Na2AgMgBr5 [Cmc21] was studied in r²SCAN+rVV10, where its effective electron mass in the c direction equals 0.31 m0, its a-axis electron effective mass equals 0.33 m0 and its effective mass of electrons along the crystallographic b axis equals 0.34 m0. Within r²SCAN+rVV10 with HSE06 band edges, substitutional Li on the Cd site in hexagonal cadmium(II) telluride [P6422, No. 181] is found to have a (0/-) defect level above the top of the valence band of 0.01 eV and a (0/-) defect level below the bottom of the conduction band of 0.91 eV. In experiments on CdTe (F-43m), the defect level above the valence band is 58 meV, or 0.058 eV (for Li, shallow acceptor, Cd site) and the defect level above the valence band is 57.8 meV (for Li, acceptor). Within r²SCAN+rVV10, monoclinic yttrium monocarbide [C2/m, No. 12] is found to have a nearest-neighbour spacing d(C–C) of 1.44 Å and a distance between the nearest yttrium and carbon atoms of 2.31 Å. Rb2SrPu3O12 [P-1] was studied in r²SCAN, where its net spin magnetic moment including spin–orbit interaction equals 1.90 μB per formula unit.